{"formula": "MgRh6Si4", "sg": "P-6m2", "xc": "DFT (PBEsol)", "volume of the conventional unit cell [Å³]": 152.9, "number of atoms in the cell": 11, "volume per atom [Å³]": 13.90}
{"formula": "MoWO6", "sg": "P4mm", "xc": "vdW-DF", "volume of the conventional unit cell [Å³]": 119.3, "number of atoms in the cell": 8, "volume per atom [Å³]": 14.92}
{"formula": "Th4O4SeS3", "sg": "I4mm", "xc": "r2SCAN meta-GGA", "volume of the conventional unit cell (24 atoms) [Å³]": 436.9, "volume per atom [Å³]": 18.20}
{"formula": "PrCuAl3", "sg": "I4mm", "xc": "PET-OMat-S (machine-learned potential)", "volume of the conventional unit cell (10 atoms) [Å³]": 193.2}
{"formula": "Y2Sc3Rh2", "sg": "C2/m", "xc": "DFT (PBEsol)", "volume of the conventional unit cell (14 atoms) [Å³]": 308.3}
{"formula": "PrFe4P12", "sg": "Im-3", "xc": "PBE+U", "volume of the conventional unit cell [Å³]": 484.8, "number of formula units Z": 2}
{"formula": "tetragonal SrSnO3", "sg": "I4/mcm", "xc": "r2SCAN meta-GGA", "volume of the conventional unit cell (Z = 4) [Å³]": 266.3}
{"formula": "Ta2Ru4CuNi", "sg": "P4/mmm", "xc": "DFT (PBEsol)", "volume of the conventional unit cell [Å³]": 109.5, "number of atoms in the cell": 8}
{"formula": "YRu2SiC", "sg": "Cmcm", "xc": "r2SCAN meta-GGA", "volume of the conventional unit cell (Z = 4) [Å³]": 299.0}
{"formula": "Nd2Cd4Sb2As3", "sg": "R-3m", "xc": "r2SCAN meta-GGA", "volume of the conventional unit cell (hexagonal axes, 33 atoms) [Å³]": 934.2, "volume per atom [Å³]": 28.31}
{"formula": "zinc-blende SiGe", "sg": "F-43m", "xc": "r2SCAN+rVV10", "volume of the conventional unit cell [Å³]": 170.4, "number of atoms in the cell": 8}
{"formula": "Mg5As3H", "sg": "P-43m", "xc": "r2SCAN+rVV10", "volume of the conventional unit cell [Å³]": 189.9, "number of formula units Z": 1, "volume per atom [Å³]": 21.10}
{"formula": "Mg4SeSTe2", "sg": "C2", "xc": "PET-MAD-S 1.6 (machine-learned potential)", "volume of the conventional unit cell [Å³]": 459.5, "number of formula units Z": 2}
{"formula": "PbMgF4", "sg": "Cmc2_1", "xc": "r2SCAN meta-GGA", "volume of the conventional unit cell (24 atoms) [Å³]": 324.7}
{"formula": "BaGeO3", "sg": "P6_3mc", "xc": "rigid-ion Morse (force field)", "remark": "doubtful", "volume of the conventional unit cell [Å³]": 146.5, "number of formula units Z": 2}
{"formula": "Zn2Cd2SeTe3", "sg": "C2", "xc": "HSE06 hybrid DFT", "volume of the conventional unit cell (16 atoms) [Å³]": 486.1}
{"formula": "PbMg2Br6", "sg": "Cm", "xc": "PET-OMat-S+D3(BJ) (machine-learned potential)", "volume of the conventional unit cell (18 atoms) [Å³]": 520.8}
{"formula": "Ra2IrO5", "sg": "Pnma", "xc": "r2SCAN+rVV10", "volume of the conventional unit cell (32 atoms) [Å³]": 502.7, "volume per atom [Å³]": 15.71}
{"formula": "LiAsF6", "sg": "R-3", "xc": "DFT-LDA", "remark": "doubtful: the pseudopotential, basis or grid may have caused an error", "volume of the conventional unit cell (hexagonal axes, Z = 3) [Å³]": 254.6}
{"formula": "Yb3Mg3GaAl2", "sg": "P-62m", "xc": "r2SCAN meta-GGA", "volume of the conventional unit cell [Å³]": 213.9, "number of formula units Z": 1, "volume per atom [Å³]": 23.77}
{"formula": "cubic NaMgF3", "xc": "r2SCAN+D3(BJ)-ATM", "volume of the conventional unit cell [Å³]": 58.22, "number of formula units Z": 1}
{"formula": "Cd3WN4", "sg": "I-42m", "xc": "OFR2", "volume of the conventional unit cell [Å³]": 243.8, "number of atoms in the cell": 16}
{"formula": "B3N2As", "sg": "Imm2", "xc": "GFN1-xTB (tight binding)", "volume of the conventional unit cell [Å³]": 98.51, "number of formula units Z": 2}
{"formula": "Fr2Ag2TiTe4", "sg": "C222", "xc": "r2SCAN meta-GGA", "volume of the conventional unit cell (18 atoms) [Å³]": 674.8}
{"formula": "Ca2Pb3Ge3", "sg": "P-4m2", "xc": "PET-MAD-S 1.6 (machine-learned potential)", "volume of the conventional unit cell (8 atoms) [Å³]": 200.3}
{"formula": "Sr2Ag2SeTeF2", "sg": "Cmm2", "xc": "r2SCAN meta-GGA", "volume of the conventional unit cell [Å³]": 1031, "number of atoms in the cell": 48}
{"formula": "MgTe", "sg": "P6_3mc", "xc": "MACE-MPA-0+D3(BJ) (machine-learned potential)", "volume of the conventional unit cell [Å³]": 263.3, "number of atoms in the cell": 8}
{"formula": "Sc2Ag2SnS6", "sg": "C2/m", "xc": "r2SCAN+rVV10", "volume of the conventional unit cell (22 atoms) [Å³]": 454.0}
{"formula": "LiNa2CuTe2", "sg": "P-6m2", "xc": "AM05", "volume of the conventional unit cell [Å³]": 145.6, "number of formula units Z": 1}
{"formula": "YSi2", "sg": "P6/mmm", "xc": "HSE06 hybrid DFT", "volume of the conventional unit cell (3 atoms) [Å³]": 56.97, "volume per atom [Å³]": 18.99}
{"formula": "BaCdAg2Te2F2", "sg": "P4mm", "xc": "DFT-LDA", "volume of the conventional unit cell (8 atoms) [Å³]": 168.9}
{"formula": "RbPbP", "sg": "P6_3mc", "xc": "r2SCAN meta-GGA", "volume of the conventional unit cell [Å³]": 201.2, "number of formula units Z": 2, "volume per atom [Å³]": 33.53}